Mg4NiO5 (C2/m, monoclinic), (101) surface, Mg4NiO5-terminated, with Mg4NiO5 beneath, from the bulk band edges; r²SCAN+U; surface ionization energy 5.0 eV
CaP4 (P2_1/c, monoclinic), (001) surface, terminated by a half-occupied layer of Ca, with P beneath, from the bulk band edges; HSE06; surface ionization energy 3.8 eV
Sr3(BO3)P (P63/mmc), (11-24) surface, ending in O over Sr, from the bulk band edges; HSE06; surface ionization energy 2.5 eV
aeschynite-type YCrWO6, (210) surface, terminated by O (out of 7 O), with 3 O, O, YW, Cr, CrW, 6 O (out of 7 O) and O beneath, from the bulk band edges; HSE06; surface ionization energy 7.0 eV